DFT results

r2SCAN+D3 gives Li2WO3(TeO3) [P21/c] a conventional cell volume of 477.6 Å³ and a number of formula units Z of 4.

r2SCAN+rVV10 gives triclinic C17H11N3 [P-1] a unit cell volume of 601.4 Å³ and a number of atoms in the cell of 62.

MACE-MPA-0 (machine-learned potential) predicts that cubic CoAg3 [Pm-3m] has a unit-cell volume of 65.95 Å³ and a number of atoms in the cell of 4.

r2SCAN predicts that 2-MnP4 has a volume of the unit cell of 145.0 Å³ and a number of formula units Z of 2.

r2SCAN gives monoclinic Sn7Ge5Pb2 [Cm] a conventional cell volume (28 atoms) of 880.2 Å³.

r2SCAN predicts that PtPdSn [C2/m] has a conventional cell volume (Z = 4) of 205.5 Å³ and a volume per atom of 17.13 Å³.

LDA predicts that monoclinic C14H12F4At2N2 [P21/c] has a volume of the conventional unit cell of 759.7 Å³ and a number of formula units Z of 2.

PBEsol predicts that B1 SrO has a unit-cell volume of 134.5 Å³ and a number of atoms in the cell of 8.